Calculated properties

When W2Sn2S5Se3 in P3m1 is calculated with rev-vdW-DF2, the unit cell volume is 259.3 Å³, the number of formula units Z is 1 and the volume per atom is 21.61 Å³. We ran r2SCAN+rVV10 on Rb2MnSiTe4 in I-42m and found that its unit cell volume is 541.0 Å³, its number of atoms in the cell is 16 and its volume per atom is 33.81 Å³. When TaAl6 in C2/m is calculated with HSE06, the unit cell volume (Z = 2) is 231.5 Å³. We ran LDA+U on MnSe in I-4m2 and found that its unit cell volume is 98.20 Å³ and its number of atoms in the cell is 4. When cubic Mg2Sn is calculated with PBE+D3(BJ), the unit cell volume is 302.3 Å³ and the number of formula units Z is 4. When IrNi3 in Imm2 is calculated with r2SCAN, the unit cell volume (8 atoms) is 93.16 Å³ and the volume per atom is 11.64 Å³. When BiGaGe6O16 in P-1 is calculated with r2SCAN, the unit cell volume (24 atoms) is 237.1 Å³. We ran PBE on Pd2AuAg in C2/m and found that its unit cell volume is 132.0 Å³, its number of atoms in the cell is 8 and its volume per atom is 16.50 Å³. When Al2PSb in R3m is calculated with PBEsol, the unit cell volume (hexagonal axes) is 294.5 Å³, the number of atoms in the cell is 12 and the volume per atom is 24.54 Å³. We ran PBE on KHfS2 in P63/mmc and found that its unit cell volume (Z = 2) is 176.4 Å³. We ran r2SCAN on LaYMo2N6 in C2/c and found that its unit cell volume (40 atoms) is 649.2 Å³. When Cd3Be2SSe4 in R3m is calculated with PBEsol, the unit cell volume (hexagonal axes) is 682.3 Å³ and the number of formula units Z is 3. When Ti4ReAl3 in I4/mmm is calculated with r2SCAN, the unit cell volume is 250.9 Å³, the number of atoms in the cell is 16 and the volume per atom is 15.68 Å³. We ran r2SCAN on Ti8C3N2 in C2/m and found that its unit cell volume is 313.0 Å³, its number of formula units Z is 2 and its volume per atom is 12.04 Å³. We ran MACE-MPA-0 (machine-learned potential) on Zr3HfTi4Si8 in Pmm2 and found that its unit cell volume is 262.5 Å³ and its number of formula units Z is 1. We ran PBE+D3(BJ) on Se in P3121 and found that its unit cell volume is 73.30 Å³ and its number of atoms in the cell is 3.